DFT results

r2SCAN gives Hf5ZrFe4 (P4/mmm) a cell volume V (10 atoms) of 169.3 Å³. r2SCAN+rVV10 predicts that CsPdSn (Pnma) has a cell volume V (Z = 4) of 394.3 Å³. r2SCAN predicts that LaRh₂SbAs (P4/nmm) has a cell volume V of 202.2 Å³ and a number of formula units Z of 2. r2SCAN gives SrTi3Ag5 (Pmma) a cell volume V of 728.3 Å³, a number of atoms in the cell of 36 and a volume per atom of 20.23 Å³. r2SCAN+rVV10 gives ZrTi2S6 (P21/m) a cell volume V (Z = 2) of 368.8 Å³. r2SCAN predicts that K₂PbBrF₆ (Fm3̄m) has a cell volume V of 899.9 Å³ and a number of atoms in the cell of 40. r2SCAN predicts that Ti10Mn2Fe9Pt3 (P4/mmm) has a cell volume V (Z = 1) of 321.1 Å³. LDA gives SnSe (P6₃/mmc) a cell volume V of 102.5 Å³ and a number of formula units Z of 2.